First-principles data

* Cd$_3$Hg$_2$S$_4$Te [No. 44], +1.5% biaxial strain in the (100) plane: DFT-r2SCAN lowest optical phonon frequency at Γ (imaginary shown as negative) 14.54 cm⁻¹